Calculated properties

An interstitial copper atom in γ-Mg2GeO4 was studied in r²SCAN, against HSE06's band edges, where its defect's donor level, below the conduction-band bottom equals 1.53 eV, its defect's deepest level, from the nearer band edge equals 1.61 eV and its defect's acceptor level, above the valence-band top equals 4.10 eV.
MgSc2Se4 spinel was studied in r²SCAN with HSE06 band edges, where its p type limit above valence band equals -0.04 eV and its n type limit below conduction band equals -0.30 eV.
Within r²SCAN+rVV10, hexagonal AcCl3 (P63/m) (at 600 K) is found to have a lattice thermal conductivity within one 100 nm grain (a) of 0.84 W/(m K), a lattice thermal conductivity within one 100 nm grain (b) of 0.84 W/(m K) and a lattice thermal conductivity within one 100 nm grain (c) of 1.6 W/(m K).
orthorhombic Pb5SSe4 (Immm) was studied in PBEsol (remark: doubtful), where its hole mass (harmonic mean over directions) equals 0.106 m_e.
Within r²SCAN+rVV10, orthorhombic Rb2Se (Pnma) is found to have a nearest neighbours (Rb–Se) of 3.33 Å.
orthorhombic Ba3Pt3Zn8 (Immm) was studied in r2SCAN, where its mean Bader basin volume (Ba) equals 28.2 Å³, its mean Bader basin volume (Pt) equals 27.5 Å³ and its mean Bader basin volume (Zn) equals 18.8 Å³.
cubic YRhPtIn (F-43m) was studied in r2SCAN, where its nearest neighbours (Pt–In) equals 2.89 Å, its nearest neighbours (Rh–In) equals 2.89 Å and its nearest neighbours (Y–Rh) equals 2.89 Å.
The (11-21) surface of ThNiIn (P-62m) (ending in NiIn over Th) was studied in r2SCAN, where its work function equals 3.91 eV.
monoclinic Pd5Pt5Cu2 (C2/m) was studied in r2SCAN, where its mean interband ε2 from 800 to 2500 nm equals 68.
Within r2SCAN, orthorhombic CaPtGa3 (Cmcm) is found to have an absorption of a small sphere in water (400 to 700 nm) of 17 μm²/μm³ and an absorption of a small sphere in water (700 to 1350 nm) of 4.9 μm²/μm³.
Within r2SCAN, LiCmW2O8 (P-1) is found to have a calculated band gap with spin-orbit coupling of 2.57 eV.
HfBr2Cl (Amm2) was studied in PBEsol (remark: doubtful: the gap is so narrow that the bands may be crossed or inverted), where its calculated smallest direct gap equals 0.187 eV.
Within r2SCAN, tetragonal YMnSi (P4/nmm) is found to have a largest spin moment within a sphere of 3.59 μB.
Within r²SCAN+D4, orthorhombic BeHgZnS3 (Imm2) (-1.5% biaxial strain in the (100) plane) (remark: without LO-TO splitting) is found to have a top optical phonon of 552 cm⁻¹.
Within r2SCAN, monoclinic LiNb3O8 (P21/c) is found to have a rms displacement along one axis at 298 K (Li) of 0.145 Å, a rms displacement along one axis at 298 K (Nb) of 0.068 Å and a rms displacement along one axis at 298 K (O) of 0.081 Å.
Within r2SCAN, K2Ti(BO3)2 (R-3m) is found to have a gap slope with pressure of 15.5 meV/GPa, a calculated gap slope with log volume of -1.07 eV, a calculated least direct gap slope with log volume of -1.07 eV and a hydrostatic bulk modulus of 69.2 GPa.